MACE-MPA-0 (machine-learned potential) gives YAuOSe (Cmme, orthorhombic) a wavenumber of the lowest-lying optical phonon at the Brillouin zone centre (negative if imaginary) of 26.69 1/cm.

DFT (r2SCAN) predicts that a neutral rhodium vacancy in CaRh2Si2 (I4/mmm, tetragonal) (rhodium-rich environment) has a formation energy before relaxation of 3.32 eV and a net moment change of 0.0 μB.

r2SCAN+rVV10 predicts that a trigonal Ag2F(10-10)/rhombohedral NaInSe2(10-14) stack has a shortest distance across the interface of 2.14 Å and an interfacial dipole energy of 0.803 eV.

r2SCAN shifted to the HSE06 gap gives strontium tin oxide (R-3, rhombohedral) a static refractive index n(0) of 1.84, an optical permittivity ε_opt of 3.40, an index of refraction at 589 nm of 1.87, a Δn (long-wavelength limit) of 0.031, a birefringence (λ = 589 nm) of 0.034 and a ν_d of 40.

DFT (r2SCAN) predicts that La3MgPt (C2/m) has a resistivity–mean free path product along the worst axis of 28.3 ×10⁻¹⁶ Ω m².

DFT (r2SCAN) gives MgPdSn (F-43m, cubic) an incompressibility of 87 GPa.

SevenNet-0 (machine-learned potential) predicts that HfTiO4 (Cmmm) has a G_VRH of 94.10 GPa, a Hill-averaged Young's modulus of 245.2 GPa, a Poisson's ratio from the Hill-averaged bulk and shear moduli of 0.303, a longitudinal sound speed in the polycrystalline material of 6.965 km s⁻¹, an aggregate shear-wave velocity V_S of 3.704 km s⁻¹ and a Debye temperature (elastic) of 542.5 K.

r2SCAN+rVV10 gives Na8As2Po (Immm, orthorhombic) an effective mass of holes in the a direction of 0.32 m_e, a b-axis hole effective mass of 2.2 m_e and an effective mass of holes in the c direction of 11 m_e.

DFT (r2SCAN) gives LiCdInCl6 (P-31c) a DOS-weighted average of E − E_VBM over occupied Cl 3p states of -1.35 eV.

DFT (r2SCAN) gives VWB2 (Amm2, orthorhombic) an unscreened free-carrier plasma energy ħω_p of 5.75 eV, a smallest eigenvalue of the unscreened plasma frequency tensor of 4.99 eV, a −ε′/ε″ (633 nm) of 0.03, a total solar absorptance of an opaque surface of 40 %, a visible light transmittance of a 10 nm film of 23 % and a hyperbolic window width of 0.00 eV.

DFT (r2SCAN) gives B on N's site next to Mg on B's site in h-BN (P63/mmc) an E(2+/+) - E_VBM of 1.50 eV, an E(+/0) - E_VBM of 2.10 eV and an E(0/-) - E_VBM of 2.45 eV.

DFT (r2SCAN) predicts that Ti8AlC4 (I4/m, tetragonal) has a zz component of the Al electric-field-gradient tensor in its principal axis system of 0.79 ×10²¹ V/m², an EFG asymmetry (Al) of 0.00, a magnitude of the Al quadrupole coupling constant of 2.79 MHz, a highest-frequency Al NQR line of 0.838 MHz, a zz component of the C electric-field-gradient tensor in its principal axis system of 0.51 ×10²¹ V/m² and an EFG asymmetry (C) of 0.22.

DFT (PBEsol) predicts that Y2Sc4Sn3O2 (I4/mmm) has an atomic volume of 20.5 Å³ per atom.

DFT (r2SCAN) gives Ca2NI (P6_3/mmc, hexagonal) (under an applied pressure of 1 GPa) a volumetric change of -1.734 %.

r2SCAN+rVV10 predicts that non-crystalline Te64Ge36 (remark: a learned potential made the glass) has a harmonic c_V at 500 K of 0.229 J/(g K) and a harmonic c_V at 600 K of 0.229 J/(g K).

r2SCAN+rVV10 with HSE06 band edges predicts that CoAl(110) on Hf-ended SrHfO3(101) (orthorhombic perovskite structure) has an electron injection barrier of 2.89 eV.